rutile-type IrO$_2$ by MACE-MPA-0 (machine-learned potential) => unit cell volume 66.66 Å³, number of formula units Z 2
Na$_2$AsPS$_4$ (P1, No. 1) by DFT (LDA) => unit cell volume (Z = 1) 168.9 Å³